Q: What does r²SCAN give for Ge6S2Se3SnTe2 [Imm2] (at 1 GPa)?
A: The maximum distance from S to its first-shell neighbors is 3.202 Å and the change in cell volume is -2.778 %.